First-principles data

| Formula | Symmetry | System | Functional | Result |
|---|---|---|---|---|
| tetragonal BaCu2CdF8 | I422, tetragonal | - | r2SCAN+U | magnetization M 0.00 μB/atom |
| orthorhombic RbScCl4 | Pbcn, orthorhombic | - | HSE | calculated minimum direct band gap 5.62 eV; calculated band-gap energy (incl. SOC) 5.59 eV |
| YOF(0001) [R-3m] covered by Cs2O(0001) [R-3m] | - | - | r2SCAN+rVV10 | work of separation W_sep 0.21 J m⁻²; minimum atom–atom distance between film and substrate 3.17 Å; potential step due to the interface dipole -0.24 eV |
| (100)-oriented monoclinic In5GaSb6 surface | C2, monoclinic | film thickness 13.7 Å | GGA-PBEsol | surface IP 4.52 eV |
| rhombohedral Pd3InSnBi | R3, rhombohedral | - | MACE-MPA-0 (machine-learned potential) | frequency of the lowest Γ-point optical mode (negative values denote imaginary frequencies) 35.73 1/cm |
| monoclinic Cs3ThPu2Se6 | C2/m, monoclinic | - | r2SCAN+rVV10 | Th–Se nearest-neighbor distance 2.93 Å; Pu–Se nearest-neighbor distance 2.99 Å; Cs–Se nearest-neighbor distance 3.58 Å |
| orthorhombic MoAlSi | Fdd2, orthorhombic | - | PET-OMAD-S (machine-learned potential) | formation enthalpy -0.47 eV/atom |
| orthorhombic molybdenum phosphide | Pnma, orthorhombic | - | r²SCAN | formation enthalpy -0.61 eV/atom |
| hexagonal ScHfS3 | P-6c2, hexagonal | - | r²SCAN | formation enthalpy -1.92 eV/atom |
| Ag2RhCl6 | R-3 | - | HSE | calculated bandgap energy 0.00 eV |
| trigonal CaAg2Se2 | P-3m1, trigonal | - | HSE | calculated minimum direct band gap 1.49 eV; calculated band-gap energy (incl. SOC) 1.40 eV |
| ZrGeTeSe3 | Cmc21 | - | r2SCAN+rVV10 | EFG Vzz (Zr) -2.96 ×10²¹ V/m²; asymmetry parameter η of the Zr EFG tensor 0.63; absolute value of the nuclear quadrupole coupling constant of zirconium 12.6 MHz; highest nuclear quadrupole resonance frequency of zirconium 3.55 MHz; EFG Vzz (Ge) -12.2 ×10²¹ V/m²; asymmetry parameter η of the Ge EFG tensor 0.26 |